{"formula": "Li3MoO3Br3", "sg": "R3", "xc": "DFT-HSE06", "cell volume V (hexagonal axes) [Å³]": 538.9, "number of formula units Z": 3}
{"formula": "tetragonal Cs4F2ICl", "sg": "P4/m, no. 83", "xc": "SevenNet-l3i5 (machine-learned potential)", "cell volume V (Z = 1) [Å³]": 309.8}